Computed values

| crystal | symmetry | method | highest phonon frequency ω_max [1/cm] | frequency of the uppermost LO branch as q → 0 [1/cm] | mean phonon frequency [1/cm] | Debye temperature θD from the average phonon frequency [K] | maximum phonon gap width Δω_max [1/cm] | zero-point energy (ZPE) [meV per atom] |
|---|---|---|---|---|---|---|---|---|
| Ba₃Bi₂ | P-3m1 | r2SCAN+rVV10 | 112 | 112 | 67 | 129 | 0 | 12.5 |
| AgGeTeO₆ | C2/c | DFT (r2SCAN) | 722 | 721 | 393 | 753 | 54 | 73.0 |
| PdNb₂O₆ | C2/c | DFT (r2SCAN) | 917 | 916 | 367 | 703 | 0 | 68.2 |
| scandium(III) sulfide | Pnma | DFT (r2SCAN) | 439 | 439 | 221 | 423 | 0 | 41.0 |